Al1 Be2 Sb1 Te2 [Imm2, orthorhombic] by r2SCAN+rVV10 -> net moment 0.00 μB/formula unit
Au1 Co1 O6 Y2 [R3̄, rhombohedral] by DFT-PBEsol (remark: another spin order may be lower) -> net magnetic moment 2.0 μB/formula unit
Co2 Mn1 N1 Pd1 [P4/mmm, tetragonal] by DFT-PBE -> net magnetic moment 6.61 μB per formula unit
α-lithium antimonide by DFT-r2SCAN -> magnetic moment 0.00 μB/formula unit
Ag1 O3 Zr1 [Im3̄, cubic] by DFT-r2SCAN (remark: the magnetic order is undecided) -> magnetic moment 0.5 μB/formula unit
CaMgS2 [R-3m] by DFT-HSE06 -> total spin moment per formula unit 0.00 μB
Ag1 Au1 O5 Zn3 [Cm, monoclinic] by DFT-HSE06 -> magnetic moment 0.00 μB per formula unit
Al1 Nb5 Sb3 [P6₃/mcm, hexagonal] by DFT-r2SCAN -> total magnetic moment per formula unit 0.00 μB